First-principles data

## NaAgGa2O4 in I-4
AMSET without the carriers' screening of phonons (r2SCAN's bands fitted to HSE06's, with spin-orbit coupling) results
share of polar phonons in the pure crystal's scattering of electrons at 900 K: 95 %
ratio of the best axis's peak power factor with electrons at 900 K by AMSET to the worst axis's at that doping: 1.0
peak power factor with electrons at 900 K by AMSET along the best axis: 2.7 μW/(cm K²)
conductivity with 10¹⁹ electrons per cm³ at 900 K by AMSET: 19 S/cm
mobility with 10¹⁹ electrons per cm³ at 900 K by AMSET: 12 cm²/(V s)